Calculated properties

crystal	space group	system	theory	longest distance from Ni to its first shell of neighbours [Å]	mean transverse strain [%]
IrNi3Ge2Si2	Pm	-1.2% uniaxial strain along [001]	r2SCAN	2.829	0.384